Simulation summary

Formula, Space group, System, Method, Néel temperature from energy mapping [K], measured
CoIBr, I212121, transition: Néel, "r2SCAN+U fit to orders, Monte Carlo", 65, -
CoF3, C2/c, transition: Néel, "r2SCAN+U fit to orders, Monte Carlo", 372, CoF3 (perovskite): Néel temperature 460 K
Mg4Co2GeO8, I4/mmm, transition: Néel, "r2SCAN+U fit to orders, Monte Carlo", 208, -
FeOF, P21/c, transition: Néel, "r2SCAN+U fit to orders, Monte Carlo", 606, FeOF (P42/mnm): Néel temperature 315 K
LiFeO2, P21, transition: Néel, "r2SCAN+U fit to orders, Monte Carlo", 657, "LiFeO2 (γ (Q_I), tetragonal, ordered, I41/amd): Néel temperature 315 K"
MnCrOF5, P1, transition: Néel, "r2SCAN+rVV10 fit to orders, Monte Carlo", 101, -
LiPdF3, R3c, transition: Néel, "r2SCAN fit to orders, Monte Carlo", 221, -
Cs2MnCl5, P4/mmm, -, "r2SCAN+U+rVV10 fit to orders, Monte Carlo", 57, -